A tin-for-antimony substitution in BiSb7Te12 (space group C2/m, no. 12) (8j site at (0.15, 0.38, 0.19)) was studied in r2SCAN+rVV10 with HSE06 band edges, where its transition level above valence band (0/-1) equals 0.00 eV and its transition level below conduction band (0/-1) equals 0.48 eV.
Within r2SCAN+rVV10, an I-42d ZnGeP2(110)/F-43m ZnS(110) stack is found to have a work of separation of 1.55 J/m², a shortest distance across of 2.29 Å and an interface dipole of 0.156 eV.
C3H4FeO5 (space group Pc, no. 7) was studied in r2SCAN+U+rVV10, where its elastic constant (C11) equals 35.3 GPa, its elastic constant (C12) equals 13.7 GPa, its elastic constant (C13) equals 17.4 GPa, its elastic constant (C22) equals 39.4 GPa, its elastic constant (C23) equals 17.1 GPa and its elastic constant (C33) equals 41.4 GPa.
CoNiGa2 (space group P4/mmm, no. 123) was studied in r²SCAN, where its elastic constant (C11) equals 297 GPa, its elastic constant (C12) equals 81.0 GPa, its elastic constant (C13) equals 148 GPa, its elastic constant (C33) equals 227 GPa, its elastic constant (C44) equals 108 GPa and its elastic constant (C66) equals 54.7 GPa.
SrPb4Se4S (space group Immm, no. 71) (biaxially strained by -2% in the (100) plane) was studied in r²SCAN, where its energy relative to the unstrained cell equals 7.595 meV/atom and its mean in-plane stress, positive in tension equals -2.101 GPa.
Within r2SCAN with HSE06 band edges, an oxygen interstitial in M'-lutetium tantalate (defect formation energy minimized over growth conditions) is found to have a formation energy with Fermi level in mid gap of 2.08 eV.
Y6FeTe2 (space group P-62m) was studied in r2SCAN+rVV10, where its log moment slope with log volume equals 0.53 and its hydrostatic bulk modulus equals 58.9 GPa.
Within r²SCAN, In2WO6 (space group P42/mnm, no. 136) (calculated at 300 K) is found to have a frequency below which heat is carried in 100 nm grains (50%) of 93 cm-1 and a frequency below which heat is carried in 100 nm grains (90%) of 201 cm-1.
Within r2SCAN+rVV10, Ba2RhZn (space group R3m, no. 160) is found to have an elastic constant (C11) of 47.7 GPa, an elastic constant (C12) of 30.4 GPa, an elastic constant (C13) of 6.4 GPa, an elastic constant (C33) of 20.3 GPa, an elastic constant (C44) of 1.9 GPa and an elastic constant (C14) of -0.3 GPa.
I41/amd YSi2(001) on Fm-3m ThGe(100) was studied in r2SCAN+rVV10, where its work of separation equals 1.87 J/m², its shortest distance across equals 2.48 Å and its contact potential equals 0.759 eV.
Electrons as charge carriers in LiLa2VO6 (space group P-1, no. 2) was studied in r2SCAN + SOC (remark: The electrons are so heavy that they may hop rather than move in bands, which the calculation assumes), where its Seebeck coefficient at 900 K (doping 1e+18 per cm³) equals -845 μV/K, its Seebeck coefficient at 900 K (doping 1e+19 per cm³) equals -646 μV/K, its Seebeck coefficient at 900 K (doping 1e+20 per cm³) equals -448 μV/K and its Seebeck coefficient at 900 K (doping 1e+21 per cm³) equals -247 μV/K.
Within r2SCANh, AgMnFeO4 (space group P2/c) is found to have a net magnetic moment of 0.29 μB per atom.
VW2Pt8 (space group C2/m, no. 12) was studied in r²SCAN, where its formation energy equals -0.34 eV per atom.
Ba2InBi5 (space group I4mm, no. 107) was studied in PET-OMat-S (machine-learned potential), where its volume equals 34.9 Å³ per atom.
Within r²SCAN, SrPdAuAl2 (space group P4/nmm, no. 129) is found to have an interband ε2 (0.5 eV) of 66, an interband ε2 (0.75 eV) of 54, an interband ε2 (1 eV) of 42, an interband ε2 (1.25 eV) of 26, an interband ε2 (1.5 eV) of 17 and an interband ε2 (2 eV) of 15.
Within r²SCAN, Cr2MnSnN (space group P4/mmm) is found to have a plasma frequency of 2.27 eV, a rms Fermi velocity of 2.59 ×10⁵ m/s, a resistivity times mean free path of 27.2 ×10⁻¹⁶ Ω m², a lowest plasma frequency of 2.20 eV, a highest plasma frequency of 2.39 eV and a resistivity times mean free path along best axis of 26.8 ×10⁻¹⁶ Ω m².
Hf2InB (space group P63/mmc, no. 194) was studied in r²SCAN, where its states at the Fermi level per eV per atom of its element (Hf 5d) equals 0.66, its states at the Fermi level per eV per atom of its element (In 5s) equals 0.041, its states at the Fermi level per eV per atom of its element (In 5p) equals 0.36 and its states at the Fermi level per eV per atom of its element (B 2p) equals 0.14.
Within r²SCAN, ZrCoZn2 (space group Pmmn) is found to have a largest spin moment within a sphere of 1.22 μB.
Within r2SCAN and HSE06, CuGaAlO4 (space group P4122, no. 91) is found to have a largest shear thickness coupling k2 of 0.0 %, a largest clamped film e31f of 0.06 C/m² and a largest harvesting figure of 0.04 GPa.
Rb5AtCl4 (space group C2/m, no. 12) was studied in r2SCAN shifted to the HSE06 gap + SOC, where its refractive index at long wavelengths equals 1.62, its electronic permittivity equals 2.63, its refractive index at 589 nm equals 1.65, its birefringence at long wavelengths equals 0.006, its birefringence at 589 nm equals 0.008 and its Abbe number equals 31.
Within r²SCAN, YSc2Ru (space group Cmcm, no. 63) is found to have a site moments (Y) of 0.07 μB and a site moments (Sc) of 0.09 μB.
CsKAuSb (space group P21/m) was studied in HSE06, where its calculated band gap equals 1.18 eV.
Pt2Br5ClI2 (space group Cm, no. 8) was studied in r2SCAN+D3(BJ), where its calculated band gap equals 0.44 eV.
ZrPt4Hg4 (space group I4/mmm, no. 139) was studied in r²SCAN, where its volume equals 18.3 Å³ per atom.